Calculated properties

We ran DFT (r2SCAN) on Ti6CoBi2 [P-62m] and found that its quadrupole coupling size (Bi) is 143 MHz and its highest NQR line (Bi) is 23.7 MHz.
When a V(O) center in Li2ScIO6 [R3] (9b position, fractional coordinates 0.05, 0.68, 0.29) is calculated with hybrid DFT (HSE06) (remark: further charges may be stable), the transition level above valence band (+2/+1) is 2.02 eV, the transition level below conduction band (+2/+1) is 2.64 eV, the transition level above valence band (+1/0) is 2.13 eV and the transition level below conduction band (+1/0) is 2.53 eV.
When AgAuO2 [Pmna] is calculated with DFT (r2SCAN), the hole mass (along a) is 1.0 m_e, the hole mass (along b) is 1.4 m_e and the hole mass (along c) is 2.8 m_e.
When CsAgCaTe2 [I-4m2] is calculated with PET-OMat-S+D3(BJ) (machine-learned potential), the elastic constant C44 is 9.92 GPa, the Poisson's ratio (Hill average) is 0.272, the longitudinal speed of sound in a polycrystal is 2.582 km/s, the transverse speed of sound in a polycrystal is 1.445 km/s and the elastic Debye temperature is 145.6 K.
We ran RPBE on tetragonal zircon bismuth vanadium tetraoxide [I41/amd] and found that its elastic constant C33 is 244 GPa, its elastic constant C44 is 33.4 GPa and its elastic constant C66 is 12.2 GPa.
When NiMnO3 [Pnma] is calculated with r2SCAN+U, the net moment is 0.0 μB/atom. Experiment gives NiMnO3 (R-3) a saturation moment per atom of 0.152 μB (0 K).
We ran DFT (r2SCAN) on InIrO4 [P21/c] and found that its shear modulus is 85.0 GPa, its Young's modulus is 224 GPa, its Poisson ratio is 0.32, its density is 8.74 g/cm³, its hydrostatic bulk modulus is 199 GPa and its universal anisotropy index is 2.2.
When HfZr7C4As [R3m] is calculated with DFT-PBEsol, the density of states within about 0.4 eV of the Fermi level is 0.430 states/eV per atom, the shear modulus (Hill average) is 82.62 GPa, the Young's modulus (Hill average) is 204.8 GPa, the elastic constant C11 is 304.6 GPa, the elastic constant C12 is 71.41 GPa and the elastic constant C13 is 69.69 GPa.
When Sc6CrIr5 [Immm] (at 1.5 GPa) is calculated with PBEsol+DMFT, the largest lasting moment of a d shell in the paramagnet is 3.717 μB and the largest instantaneous moment of a d shell is 3.896 μB.
When stibiotantalite (TaSbO4) is calculated with DFT (r2SCAN), the electron mass (along a) is 0.89 m_e, the electron mass (along b) is 1.5 m_e and the electron mass (along c) is 3.4 m_e.
We ran DFT (LDA) on InGaPSb [P3m1] (strained +6.75% in shear between [0001] and [1-100]) and found that its lowest optical phonon at the zone centre (negative if imaginary) is 42.57 cm⁻¹.
When Cs4GeCl6 [R-3c] is calculated with hybrid DFT (HSE06), the calculated band gap is 4.7 eV.
When Sr2CaPt7Si2 [R-3m] is calculated with DFT (r2SCAN), the interband ε2 (0.5 eV) is 56, the interband ε2 (0.75 eV) is 46, the interband ε2 (1 eV) is 36, the interband ε2 (1.25 eV) is 36, the interband ε2 (1.5 eV) is 25 and the interband ε2 (2 eV) is 11.
When La2TiNbGe2 [P-4m2] (+2% biaxial strain in the (001) plane) is calculated with MACE-MPA-0 (machine-learned potential), the lowest optical phonon at the zone centre (negative if imaginary) is 61.16 cm⁻¹.
When Ba2ZrSnO6 [P4/mmm] is calculated with MACE-MPA-0 (machine-learned potential), the shear modulus (Hill average) is 82.25 GPa, the Young's modulus (Hill average) is 206.5 GPa, the elastic constant C11 is 259.4 GPa, the elastic constant C12 is 78.10 GPa, the elastic constant C13 is 80.84 GPa and the elastic constant C33 is 267.4 GPa.
When ScPtSi2 [Pnma] (no spin) is calculated with DFT (r2SCAN), the volume is 17 Å³/atom.
When Cs2SrI2Cl2 [I4/mmm] is calculated with r2SCAN+rVV10, the electron mass (in the ab plane) is 0.36 m_e and the electron mass (along c) is 0.37 m_e.
When a perovskite Ti3AlC(100)/hexagonal Si3N4(10-10) junction is calculated with r2SCAN+rVV10 (remark: this method failed a lab check: work of separation), the work of separation is 3.13 J/m².
We ran DFT (r2SCAN) on BaSeF6 [R-3m] and found that its electron density of states mass is 4.4 m_e, its effective density of conduction states at 300 K is 2.3e+20 per cm³, its distance to the next conduction band is 0.07 eV, its hole mass is 2.3 m_e, its hole density of states mass is 4.2 m_e and its effective density of valence states at 300 K is 2.2e+20 per cm³.
We ran hybrid DFT (HSE06) on Ba2Y2O5 [C2/m] and found that its calculated band gap is 4.4 eV.
When Ga5Al3Sb5As3 [Pm] is calculated with PET-OMat-S (machine-learned potential), the energy of formation is -0.1 eV/atom.
When Pt8Cu2Sb [C2/m] is calculated with DFT (r2SCAN), the calculated band gap with spin-orbit coupling is 0.00 eV.
We ran DFT (r2SCAN) on BaGa2O3S [Imm2] (calculated at 300 K) and found that its cubic forces at classical thermal displacements percent of harmonic is 18, its four phonon percent of heat carrying phonons scattering is 18 and its tunnelling percent of conductivity is 20.
We ran DFT (r2SCAN) on D019 Fe3Sn [P63/mmc] and found that its largest atomic moment is 2.78 μB, its magnetisation is 1.64 T, its size of the spin polarisation at Fermi level is 31.8 % and its lead of parallel spins over the best other order is 49 meV per magnetic atom. Experimentally, it has an ordered moment of 2.27 μB (D0_19, for Fe, 77 K) and a saturation magnetisation of 1.48 T (300 K).
When β-cristobalite silicon(IV) oxide [I-42d] (-0.8% biaxial strain parallel to (001)) is calculated with DFT (LDA), the energy relative to the unstrained cell is 0.253 meV/atom and the mean in-plane stress, positive in tension is -0.291 GPa.
We ran DFT (r2SCAN) on hexagonal BaTiS3 [P63/mmc] and found that its quadrupole coupling size (Ti) is 13.2 MHz, its highest NQR line (Ti) is 2.82 MHz, its field gradient Vzz (S) is -3.11 ×10²¹ V/m², its field gradient's asymmetry (S) is 0.07, its quadrupole coupling size (S) is 5.21 MHz and its highest NQR line (S) is 2.61 MHz.
When RaMgBiH [P3m1] is calculated with r2SCAN + SOC, the valence split off energy is 1.58 eV, the valence spin splitting is 2 meV, the valence spin splitting coefficient α is 0.05 eV Å, the conduction spin splitting is 17 meV and the conduction spin splitting coefficient α is 0.64 eV Å.
We ran hybrid DFT (HSE06) on Be2SnGeAs4 [I-4] and found that its calculated band gap is 1.3 eV.
We ran hybrid DFT (HSE06) on akimotoite (magnesium metasilicate) [R-3] and found that its calculated band gap is 8.2 eV. In the lab, MgSiO3 (enstatite, Pbca) shows a band gap of 8.8 eV (300 K, normal-incidence specular reflectance).
When In0.8125Ga0.1875As0.625Sb0.375/InAs, (001) orientation, at the in-plane lattice constant of GaSb is calculated with HSE06 + SOC, the electron barrier from the first layer into the second is -0.199 eV, the hole barrier from the first layer into the second is 0.341 eV, the calculated first layer's gap is 0.120 eV and the calculated second layer's gap is 0.263 eV.
We ran G₀W₀@r2SCAN on Sc3MgN [Pm-3m] and found that its lifetime of electrons at 2 eV by G0W0 is 3.3 fs, its inelastic mean free path of electrons at 2 eV by G0W0 is 0.72 nm, its inelastic mean free path of electrons at 5 eV by G0W0 is 0.2 nm, its lifetime of holes at 2 eV by G0W0 is 1.6 fs and its inelastic mean free path of holes at 2 eV by G0W0 is 0.8 nm.
When Zr2NiAl2 [C2/c] is calculated with DFT (r2SCAN), the quadrupole coupling size (Ni) is 12.6 MHz, the highest NQR line (Ni) is 6.29 MHz, the field gradient Vzz (Al) is -1.51 ×10²¹ V/m², the field gradient's asymmetry (Al) is 0.69, the quadrupole coupling size (Al) is 5.36 MHz and the highest NQR line (Al) is 1.49 MHz.